First-principles data

| compound | space group | theory | remark | result |
|---|---|---|---|---|
| Co2RhIr3 | R-3m | DFT (r2SCAN) | - | total spin moment per formula unit 0.00 μB |
| Ag2NiTeO5 | P-1 | r2SCAN+U | the magnetic order is undecided | magnetic moment 0.00 μB/formula unit |
| KRaGdWO6 | F-43m | DFT (r2SCAN) | - | total magnetic moment per formula unit 7.0 μ_B |
| Sc3Se | Pnma | r2SCAN+rVV10 | - | total magnetic moment 0.00 μB per formula unit |
| NaBiTe2 | R-3m | HSEsol | - | total magnetic moment per formula unit 0.00 μ_B |
| AuBe55 | P-6 | DFT (r2SCAN) | - | total spin moment 0.00 μB per formula unit |
| Li5Ni3As4O16 | Pm | PBE+U | another spin order may be lower | magnetic moment 5.01 μB per formula unit |
| K2Ni2Ta4O13 | C2/m | DFT (r2SCAN) | another spin order may be lower | total magnetic moment per formula unit 4.01 μB |